First-principles data

tetragonal AlCuPt2 in I4/mmm, No. 139 was studied in r²SCAN, where its elastic shear modulus equals 80.5 GPa, its tensile modulus equals 215 GPa, its Poisson's ratio equals 0.33, its density equals 14.5 g/cm^3, its inverse volume compressibility equals 217 GPa and its AU equals 0.78. Within r2SCAN+U, monoclinic KNiO2 in P21/c, No. 14 is found to have a computed smallest direct band-gap energy Eg,dir of 0.90 eV.